First-principles data

According to LDA, YAgS2 (P2/m, no. 10) has a volume of 21.5 Å³/atom. At the r2SCAN+U level, NiFeGaO4 (Imma, no. 74) shows a volume of 10.3 Å³/atom. According to HSE06, ZnBiS2I (C2/m, no. 12) has a lowest optical phonon at the zone centre (negative if imaginary) of -82.82 cm⁻¹. At the r2SCAN level, Na2LuF6 (P1, no. 1) shows a mean electron effective mass of 25.00 m_e. At the PBEsol+SOC level, rock-salt tantalum carbide (Fm-3m, no. 225) shows a superconducting temperature at other mu star (0.10) of 10 K and a superconducting temperature at other mu star (0.16) of 5.9 K. At the r2SCAN level, barium sulfate (Cmcm, no. 63) shows a formation energy of -2.41 eV/atom. In experiments on BaSO4 (barite, Pnma), the formation enthalpy is -1473 kJ/mol (298 K). According to BEEF-vdW, ZrAuGa (Pnma, no. 62) has a computed gap between filled and empty levels of 0.000 eV. According to r2SCAN, Ba6Ag5Sn (Immm, no. 71) has a states at Fermi level with spin-orbit coupling of 0.78 per eV per atom. At the r2SCAN+U level, Li4FeWTe2O12 (P1) shows a formation energy of -1.81 eV/atom. According to r2SCAN, LiNbO3-type ZnTiO3 (R3c) has a volume of 10.3 Å³/atom. According to r2SCAN+U, Fe2InO4 (C2/m, no. 12) has a net magnetic moment of 0.00 μB/atom. According to r2SCAN+rVV10, cubic DyH2(111) with a fcc Rh(111) overlayer has a work of separation of 3.36 J/m², a shortest distance across of 1.69 Å and a contact potential of 2.26 eV. According to PBEsol+DMFT, ZrNbNO3(100) surface (P21, no. 4) (t_film = 5.0 Å) has a largest lasting moment of a d shell in the paramagnet of 0.056 μB and a largest instantaneous moment of a d shell of 1.419 μB. At the r2SCAN level, Ti3Ta2NbC6 (C2/m, no. 12) shows a states at Fermi level with spin-orbit coupling of 0.29 per eV per atom and a cohesive energy with spin-orbit coupling of 7.63 eV/atom. At the HSE06 level, LuNi4Ga2Al (R-3m, no. 166) (biaxial ε_∥ = -0.5%, (10-10) plane) shows a volume of 13.8 Å³/atom. At the r2SCAN level, Mg2Pt2Ga3 (C2/m) shows a volume of 17.1 Å³/atom.